Simulation summary

At the r²SCAN level, KW2O6 (space group Fm-3m) shows a unit cell volume (36 atoms) of 459.7 Å³ and a volume per atom of 12.77 Å³.